Calculated properties

When tetragonal Na₂SrV₄O₁₂ [P4/nbm] is calculated with PET-OMAD-S+D3(BJ) (machine-learned potential), the unit cell volume is 532.7 Å³, the number of formula units Z is 2 and the volume per atom is 14.02 Å³. We ran SevenNet-0 (machine-learned potential) on AlIn2GaO4F4 [Cm] and found that its unit cell volume (24 atoms) is 335.6 Å³.